DFT results

Within r2SCAN, harmonic, KSi2O3N [P6322] is found to have a r2SCAN-calculated energy of zero-point motion of 92.0 meV atom⁻¹ and a S_vib(298 K, r2SCAN) of 116.2 J/(mol K).
Within r2SCAN+rVV10, amorphous Ge45Te55 (remark: a learned potential made the glass) is found to have a phonon entropy at 300 K of 5.56 k_B per atom and a zero-point vibrational energy (ZPVE) of 20.4 meV atom⁻¹.
Within r2SCAN, Am₂ZnRaS₅ [No. 140] is found to have a convex hull distance ΔE_hull of 33 meV atom⁻¹, a cohesive energy (E_coh) of 4.30 eV atom⁻¹, a DOS(E_F) of 0.62 per eV per atom, a bare electronic specific heat coefficient γ of 13.14 mJ/(mol K²), a crystal density of 7.37 g/cm³ and a ΔE_f with SOC of -1.855 eV atom⁻¹.
Within r2SCAN, Pa₂O₄F [No. 166] is found to have a convex hull distance ΔE_hull of 0.0 meV atom⁻¹, a cohesive energy (E_coh) of 7.48 eV atom⁻¹, a DOS(E_F) of 0.39 per eV per atom, a bare electronic specific heat coefficient γ of 6.44 mJ/(mol K²), a crystal density of 9.18 g/cm³ and a ΔE_f with SOC of -3.930 eV atom⁻¹.